Computed values

Crystal  Symmetry  Method  Remark  Result
TiFe2P  Fm-3m  r2SCAN  -  magnetic moment 0.00 μB per formula unit
RuPd3Co2  P3m1, No. 156  r2SCAN  another spin order may be lower  net moment 5.08 μB/formula unit
MgNiIrGa  F-43m, No. 216  r2SCAN  -  total spin moment 0.31 μB/formula unit
IrIn2BiO8  Cmmm, No. 65  TPSS  -  total magnetic moment 0.00 μB per formula unit
americium(II) iodide (AmI2)  P21/c, No. 14  r2SCAN+rVV10  -  net moment 7.00 μB/formula unit
KAuO  I4/mmm, No. 139  r2SCAN  -  total magnetic moment per formula unit 0.00 μB
RbAgMnF7  P-31c, No. 163  r2SCAN+U  -  net magnetic moment 0.00 μB/formula unit
Cs4TlAgMn2Cl12  Cmmm, No. 65  HSE06  the magnetic order is undecided  total magnetic moment 8.0 μB/formula unit
MgCd7Te8  F-43m  r2SCAN+rVV10  -  magnetic moment per formula unit 0.00 μB
MnNi6Al  P4/mmm  PBEsol  -  magnetic moment 4.93 μB per formula unit
Ba2IrH5  I4mm, No. 107  r2SCAN+rVV10  -  net moment 0.00 μB/formula unit
kalsilite (KAlSiO4)  P63, No. 173  r2SCAN  -  magnetic moment 0.00 μB/formula unit